Calculated properties

Within r²SCAN, CuAu$_4$Si (P4/mmm) is found to have a Cu-3d N(E$_F$) per eV per Cu atom of 0.13, an Au-5d N(E$_F$) per eV per Au atom of 0.13 and a Si-3p N(E$_F$) per eV per Si atom of 0.55.

ScZrSb (I4/mmm) was studied in r²SCAN, where its number of 3d electrons per scandium atom in filled states equals 1.9, its E$_F$-referenced center of mass of the occupied Sc 3d partial DOS equals -1.66 eV, its number of 4d electrons per zirconium atom in filled states equals 3.3, its E$_F$-referenced center of mass of the occupied Zr 4d partial DOS equals -1.59 eV, its number of 5s electrons per antimony atom in filled states equals 1.5 and its E$_F$-referenced center of mass of the occupied Sb 5s partial DOS equals -10.11 eV.

BaCu2O2 (I41/amd) was studied in r²SCAN, where its second-order elastic constant C$_{11}$ equals 107 GPa, its second-order elastic constant C$_{12}$ equals 39.6 GPa, its second-order elastic constant C$_{13}$ equals 66.6 GPa, its second-order elastic constant C$_{33}$ equals 158 GPa, its second-order elastic constant C$_{44}$ equals 18.5 GPa and its second-order elastic constant C$_{66}$ equals 16.1 GPa.

SrAgGe2O6 (C2/c) was studied in r²SCAN, where its second-order elastic constant C$_{11}$ equals 99.3 GPa, its second-order elastic constant C$_{12}$ equals 61.6 GPa, its second-order elastic constant C$_{13}$ equals 70.4 GPa, its second-order elastic constant C$_{22}$ equals 89.6 GPa, its second-order elastic constant C$_{23}$ equals 76.0 GPa and its second-order elastic constant C$_{33}$ equals 140 GPa.

Y2Mn2O7 (Fd-3m) was studied in r2SCAN+U, where its effective mass of electrons equals 1.00 m₀.

Within r²SCAN, Pb(BF$_4$)$_2$ (C2/m) is found to have a splitting of the top two valence bands of 0.19 eV.

Within MACE-MPA-0 (machine-learned potential), Pt3InSb (P-6m2) (remark: without LO-TO splitting) is found to have a maximum zone-center phonon frequency (no LO-TO splitting) of 194 cm-1.

Within r2SCAN+rVV10, C$_{12}$H$_8$Ca$_2$O$_6$ (P2$_1$/c) is found to have a mean Bader atomic volume of calcium of 11.6 Å^3, a mean Bader atomic volume of hydrogen of 5.5 Å^3, a mean Bader atomic volume of carbon of 9.9 Å^3 and a mean Bader atomic volume of oxygen of 15.0 Å^3.